Computed values

Compound & Symmetry & Method & Remark & Result \\
\hline
C4O2S4 & P21/c & MACE-MPA-0+D3(BJ) (machine-learned potential) & - & cell volume V (20 atoms) 348.0 Å³ \\
NbWN2Cl2 & Cm & vdW-DF-C09 & - & conventional cell volume 177.4 Å³; number of atoms in the cell 12 \\
In$_{2}$PH$_{4}$I$_{3}$ & P3m1 & rev-vdW-DF2 & - & unit-cell volume 245.0 Å³; number of atoms in the cell 10 \\
calcium zinc antimonide (Ca$_{2}$ZnSb$_{2}$) & Cmc2$_{1}$ & r2SCAN+rVV10 & - & cell volume V (20 atoms) 554.8 Å³ \\
Ge3C2 & Imm2 & PET-OMat-S (machine-learned potential) & - & unit-cell volume 279.3 Å³; number of formula units Z 4; volume per atom 13.97 Å³ \\
VZn3Ga3 & R-3m & GGA-PBEsol & - & conventional cell volume (hexagonal axes, Z = 3) 322.2 Å³ \\
Ge & P43212 & PET-MAD-S 1.6 (machine-learned potential) & - & cell volume (12 atoms) 250.2 Å³; volume per atom 20.85 Å³ \\
Gd3Pt2AuIn3 & P-62m & SevenNet-l3i5 (machine-learned potential) & - & volume of the unit cell 205.7 Å³; number of atoms in the cell 9 \\
Ga$_{4}$CdP$_{4}$S & R3m & PET-MAD-S 1.6 (machine-learned potential) & - & unit-cell volume (hexagonal axes, 30 atoms) 632.4 Å³ \\
SrBaB$_{2}$O$_{5}$ & P1 & r²SCAN & - & unit cell volume (Z = 1) 132.3 Å³ \\
scandium indium gallium nitride (Sc$_{2}$InGaN$_{4}$) & C2/m & r²SCAN & - & unit cell volume 180.6 Å³; number of formula units Z 2 \\
PbMgSSe & R3m & PET-OMat-S (machine-learned potential) & - & conventional cell volume (hexagonal axes) 286.0 Å³; number of atoms in the cell 12 \\
cadmium zinc telluride (CdZn$_{2}$Te$_{3}$) & Cmc2$_{1}$ & GGA-PBEsol & - & volume of the unit cell 717.8 Å³; number of formula units Z 4 \\
intermetallic Ti$_{2}$ZnAl & P4/mmm & GGA-PBEsol & - & unit cell volume (4 atoms) 61.08 Å³; volume per atom 15.27 Å³ \\
La3BiAl2O9 & P4/mmm, no. 123 & PET-OMat-S (machine-learned potential) & - & volume of the conventional unit cell 200.4 Å³; number of atoms in the cell 15 \\
Fe$_{2}$NF$_{3}$ & P2$_{1}$/c & r2SCAN+U & - & cell volume (24 atoms) 302.9 Å³; volume per atom 12.62 Å³ \\
gallium sulfide (GaS$_{2}$) & P$\bar{1}$ & rVV10 & doubtful: it relaxed to a cell whose proportions differ from the given one's by over 8% & unit cell volume (Z = 2) 136.6 Å³ \\
zinc indium sulfide (Zn$_{5}$In$_{2}$S$_{8}$) & I$\bar{4}$m2 & GGA-PBEsol & - & unit cell volume 633.0 Å³; number of atoms in the cell 30; volume per atom 21.10 Å³ \\
BaCaSn3O8 & Cm & rigid-ion Morse (force field) & - & volume of the conventional unit cell (Z = 2) 393.8 Å³ \\
rock-salt LaS & Fm-3m & MACE-MPA-0 (machine-learned potential) & - & cell volume V 203.0 Å³; number of atoms in the cell 8 \\
uranium cobalt boride (UCoB$_{2}$) & Pnma & r²SCAN & - & volume of the unit cell 179.5 Å³; number of formula units Z 4 \\
hexagonal InSc$_{3}$ & P6$_{3}$/mmc & r²SCAN & - & unit-cell volume (Z = 2) 185.2 Å³ \\
zinc-blende ZnS & - & PET-OMAD-S (machine-learned potential) & - & unit-cell volume (Z = 4) 153.8 Å³ \\
sodium boride (NaB) & P6$_{3}$/mmc & optB88-vdW & - & unit-cell volume 59.75 Å³; number of formula units Z 2 \\